{"compound": "C4Ti6Zn", "space_group": "Cmcm", "method": "r2SCAN", "E_hull [meV per atom]": 29, "energy of cohesion [eV per atom]": 6.28, "density of states at the Fermi energy [per eV per atom]": 0.35, "bare Sommerfeld coefficient [mJ/(mol K²)]": 9.0, "D_calc [g/cc]": 5.08}
{"compound": "Eu2HN", "space_group": "R-3m", "method": "r2SCAN", "E_hull [meV per atom]": 0.0, "energy of cohesion [eV per atom]": 3.81, "density of states at the Fermi energy [per eV per atom]": 0.81, "bare Sommerfeld coefficient [mJ/(mol K²)]": 7.64, "D_calc [g/cc]": 7.67}
{"compound": "HfNb15", "space_group": "Pm-3m", "method": "r2SCAN", "E_hull [meV per atom]": 20, "energy of cohesion [eV per atom]": 6.41, "density of states at the Fermi energy [per eV per atom]": 1.46, "bare Sommerfeld coefficient [mJ/(mol K²)]": 55.2, "D_calc [g/cc]": 8.93, "spin-orbit-corrected formation energy per atom [eV per atom]": 0.020}
{"compound": "Ti4N3", "space_group": "Cmmm", "method": "r2SCAN", "E_hull [meV per atom]": 14, "energy of cohesion [eV per atom]": 6.48, "density of states at the Fermi energy [per eV per atom]": 0.52, "bare Sommerfeld coefficient [mJ/(mol K²)]": 8.61, "D_calc [g/cc]": 5.17}
{"compound": "NbRu3Ta2", "space_group": "P4/mmm", "method": "r2SCAN", "E_hull [meV per atom]": 46, "energy of cohesion [eV per atom]": 7.22, "density of states at the Fermi energy [per eV per atom]": 0.57, "bare Sommerfeld coefficient [mJ/(mol K²)]": 8.04, "D_calc [g/cc]": 13.19, "spin-orbit-corrected formation energy per atom [eV per atom]": -0.353}
{"compound": "B2BaIrRh", "space_group": "I-4m2", "method": "r2SCAN", "E_hull [meV per atom]": 0.0, "energy of cohesion [eV per atom]": 6.00, "density of states at the Fermi energy [per eV per atom]": 0.22, "bare Sommerfeld coefficient [mJ/(mol K²)]": 2.55, "D_calc [g/cc]": 8.55, "spin-orbit-corrected formation energy per atom [eV per atom]": -0.596}
{"compound": "NbTa3W", "space_group": "C2/m", "method": "r2SCAN", "E_hull [meV per atom]": 16, "energy of cohesion [eV per atom]": 7.69, "density of states at the Fermi energy [per eV per atom]": 1.07, "bare Sommerfeld coefficient [mJ/(mol K²)]": 12.55, "D_calc [g/cc]": 15.55, "spin-orbit-corrected formation energy per atom [eV per atom]": -0.035}
{"compound": "Ag2Ca5Ge", "space_group": "I4/mcm", "method": "r2SCAN", "E_hull [meV per atom]": 48, "energy of cohesion [eV per atom]": 2.89, "density of states at the Fermi energy [per eV per atom]": 0.40, "bare Sommerfeld coefficient [mJ/(mol K²)]": 7.52, "D_calc [g/cc]": 3.55}
{"compound": "Zr3Cu4Sn4", "space_group": "Immm", "method": "r2SCAN", "E_hull [meV per atom]": 63, "energy of cohesion [eV per atom]": 4.45, "density of states at the Fermi energy [per eV per atom]": 0.48, "bare Sommerfeld coefficient [mJ/(mol K²)]": 12.5, "D_calc [g/cc]": 8.14, "spin-orbit-corrected formation energy per atom [eV per atom]": -0.294}
{"compound": "Co4Ga3Sc2", "space_group": "C2/m", "method": "r2SCAN", "E_hull [meV per atom]": 54, "energy of cohesion [eV per atom]": 4.30, "density of states at the Fermi energy [per eV per atom]": 0.29, "bare Sommerfeld coefficient [mJ/(mol K²)]": 6.21, "D_calc [g/cc]": 7.12}
{"compound": "MnOs3Zr2", "space_group": "R-3m", "method": "r2SCAN", "E_hull [meV per atom]": 24, "energy of cohesion [eV per atom]": 6.93, "density of states at the Fermi energy [per eV per atom]": 0.68, "bare Sommerfeld coefficient [mJ/(mol K²)]": 9.60, "D_calc [g/cc]": 13.57, "spin-orbit-corrected formation energy per atom [eV per atom]": -0.452}
{"compound": "NiS2Se4V2", "space_group": "C2/m", "method": "r2SCAN+rVV10", "E_hull [meV per atom]": 96, "energy of cohesion [eV per atom]": 4.20, "density of states at the Fermi energy [per eV per atom]": 0.25, "bare Sommerfeld coefficient [mJ/(mol K²)]": 5.22, "D_calc [g/cc]": 5.32}
{"compound": "ZnAl2", "space_group": "P-3m1", "method": "r2SCAN", "E_hull [meV per atom]": 26, "energy of cohesion [eV per atom]": 2.86, "density of states at the Fermi energy [per eV per atom]": 0.33, "bare Sommerfeld coefficient [mJ/(mol K²)]": 2.37, "D_calc [g/cc]": 4.26}
{"compound": "Sc4RhPd2", "space_group": "R-3m", "method": "r2SCAN", "E_hull [meV per atom]": 49, "energy of cohesion [eV per atom]": 5.05, "density of states at the Fermi energy [per eV per atom]": 0.43, "bare Sommerfeld coefficient [mJ/(mol K²)]": 7.07, "D_calc [g/cc]": 6.05}
{"compound": "GaNi2Rh", "space_group": "P4/mmm", "method": "r2SCAN", "E_hull [meV per atom]": 69, "energy of cohesion [eV per atom]": 4.70, "density of states at the Fermi energy [per eV per atom]": 0.69, "bare Sommerfeld coefficient [mJ/(mol K²)]": 6.52, "D_calc [g/cc]": 9.92}
{"compound": "Pd4Y2Zn5", "space_group": "Fmmm", "method": "r2SCAN", "E_hull [meV per atom]": 54, "energy of cohesion [eV per atom]": 3.55, "density of states at the Fermi energy [per eV per atom]": 0.48, "bare Sommerfeld coefficient [mJ/(mol K²)]": 12.4, "D_calc [g/cc]": 7.89}